First-principles data

Task: estimate the r2SCAN result for L12 UTl3.
Answer: cell volume 107.7 Å³ and number of atoms in the cell 4

Task: estimate the r2SCAN+rVV10 result for SrRh3Ge2 (space group P6/mmm).
Answer: volume of the unit cell 104.4 Å³, number of atoms in the cell 6 and volume per atom 17.40 Å³

Task: estimate the PET-OMat-S (machine-learned potential) result for intermetallic HfCoNiIn (space group F-43m, cubic).
Answer: unit cell volume 246.5 Å³, number of formula units Z 4 and volume per atom 15.40 Å³

Task: estimate the r2SCAN result for intermetallic ErPt (space group Pnma, orthorhombic).
Answer: cell volume V (Z = 4) 169.5 Å³

Task: estimate the PBEsol result for chalcopyrite silver indium diselenide (space group I-42d, tetragonal).
Answer: unit cell volume 437.0 Å³ and number of atoms in the cell 16

Q: What does r2SCAN give for Au2ZnSnS3Te (space group Cm, monoclinic)?
A: The volume of the unit cell is 400.5 Å³ and the number of atoms in the cell is 16.

Q: What does HSE06 give for the lanthanum lutetium scandium oxide La3LuSc2O9 (space group P3m1, trigonal)?
A: The cell volume is 210.1 Å³, the number of atoms in the cell is 15 and the volume per atom is 14.01 Å³.

Task: estimate the r2SCAN result for ordered K2Na0.5Li0.5BP2 (space group Cm, monoclinic).
Answer: unit cell volume 618.6 Å³, number of atoms in the cell 24 and volume per atom 25.78 Å³

Q: What does SG4 give for the francium potassium fluoride FrK2F3 (space group P-3m1, trigonal)?
A: The volume of the unit cell is 133.5 Å³ and the number of formula units Z is 1.

Q: What does r2SCAN+rVV10 give for the zirconium manganese nitride ZrMn2N (space group P4/mmm, tetragonal)?
A: The volume of the conventional unit cell (Z = 4) is 210.7 Å³ and the volume per atom is 13.17 Å³.

Q: What does LDA give for Hf3S3Se2Te (space group R3, rhombohedral)?
A: The unit cell volume (hexagonal axes, Z = 3) is 622.9 Å³.

Q: What does MACE-MPA-0 (machine-learned potential) give for NaBZrO4 (space group I-4)?
A: The unit cell volume (Z = 2) is 200.8 Å³.

Task: estimate the HSE06 result for TlMg7RhSn15O40 (space group P1).
Answer: volume of the conventional unit cell 833.9 Å³ and number of formula units Z 1

Q: What does PET-OMAD-S+D3(BJ) (machine-learned potential) give for the magnesium aluminum nitride Mg3Al2N4 (space group C2/c, monoclinic)?
A: The cell volume V (Z = 4) is 378.3 Å³.

Q: What does rev-vdW-DF2 give for the tin titanium platinum selenide SnTiPtSe6 (space group P-31m, trigonal)?
A: The cell volume V (Z = 2) is 418.0 Å³.

Task: estimate the r2SCAN result for the calcium nickel manganese oxide CaNi2MnO6 (space group C2, monoclinic).
Answer: conventional cell volume 231.2 Å³ and number of formula units Z 2

Task: estimate the WC result for TiVCN (space group P3m1, trigonal).
Answer: volume of the conventional unit cell 37.77 Å³ and number of formula units Z 1

Q: What does HSE06 give for B2 CaHg?
A: The conventional cell volume (2 atoms) is 54.29 Å³.

Task: estimate the PET-OMat-S (machine-learned potential) result for intermetallic LaCoAlGa (space group Cmc21, orthorhombic).
Answer: cell volume V 305.6 Å³ and number of atoms in the cell 16

Q: What does r2SCAN+rVV10 give for rutile vanadium dioxide?
A: The unit cell volume is 57.96 Å³ and the number of formula units Z is 2.

Task: estimate the r2SCAN result for the rubidium terbium oxide RbTbO2 (space group R-3m, rhombohedral).
Answer: unit cell volume (hexagonal axes, Z = 3) 207.6 Å³

Task: estimate the HSE06 result for CuIn2PS2 (space group I-4m2, tetragonal).
Answer: cell volume V (Z = 2) 275.0 Å³

Q: What does MACE-MPA-0 (machine-learned potential) give for intermetallic Mn3Co3Ni (space group I4mm, tetragonal) (remark: not the ground state)?
A: The volume of the unit cell is 154.3 Å³ and the number of formula units Z is 2.

Task: estimate the HSEsol result for matlockite-type strontium fluorobromide (space group P4/nmm, tetragonal).
Answer: cell volume 127.0 Å³ and number of atoms in the cell 6